Calculated properties

crystal; symmetry; case; method; remark; result
monoclinic PaSc2Rb2S6; C2/m; -; r2SCAN+rVV10; -; "m_h at 2° to [100] 17 m0; hole effective mass along b 28 m0"
trigonal InB2AsSb2; P3m1; -; BEEF-vdW; -; lowest zone-center optical phonon frequency (negative if imaginary) 23.70 cm⁻¹
monoclinic SrMo2O12As2; P21/c; -; DFT-r2SCAN; -; "high-frequency relative permittivity 3.54; phonon contribution to the static permittivity 9.00; optical index n 1.88; refractive index anisotropy (Δn) 0.194; reflectance in the transparent region below the gap 0.094; electronic polarizability 26.1 Å³ per formula unit"
monoclinic ordered CuAlSe1.5S0.5; C2; antisite sulfur on the selenium sublattice (S_Se), 4c position, (x, y, z) = (0.25, 0.73, 0.75), growth chemical potentials minimizing the defect's E_form; r2SCAN with HSE06 band edges; -; "E_form at the VBM (q = 0) 0.06 eV; E_form at the VBM (q = -1) 3.06 eV; E_form at the VBM (q = -2) 5.43 eV"
tetragonal scheelite BiVO4; I41/a; O vacancy; r2SCAN with HSE06 band edges; further charges may be stable; "zero-phonon line energy E_ZPL for capture of a hole by the defect with charge +1 2.49 eV; reorganization energy for hole capture by the q = +1 defect 0.90 eV; mean energy of the phonons coupled to hole capture by a centre of charge +1 74 meV; HR factor S, lower limit (h⁺ capture, charge state +1) 12.2; classical barrier ΔE_b for non-radiative hole capture in the +1 charge state 0.70 eV; vertical emission energy for radiative hole capture by the +1 state 1.59 eV"
VB; Pnma; -; DFT-r2SCAN; -; "⟨q_Bader⟩(V) 1.10 e; ⟨q_Bader⟩(B) -1.10 e"
SrLaCu2As2; P-3m1; on the lattice of SrLaPt2As2; DFT-PBEsol; -; "e-ph resistivity at 300 K (I ∥ ab) 45.61 μΩ·cm; phonon-limited resistivity along the c axis at 300 K 293.9 μΩ·cm; λ_ep 0.314; conduction-electron mean free path at 300 K 5.072 nm"
monoclinic C7H5IO2; P21; pressurized to 3 GPa; DD-r2SCANH; -; calculated band-gap energy 3.4 eV